| Formula | Method | Result |
|---|---|---|
| tetragonal YSi2(001)/InTe(100) interface | r2SCAN+rVV10 | ideal work of separation (W_sep) 0.678 J/m2; shortest interatomic distance across the interface 2.68 Å; work function difference (YSi2 minus InTe) 0.124 eV |
| GaP(110)/Cu3NbS4(110) interface | r2SCAN+rVV10 | ideal work of separation (W_sep) 0.759 J/m2; shortest interatomic distance across the interface 2.21 Å; potential step due to the interface dipole -1.28 eV |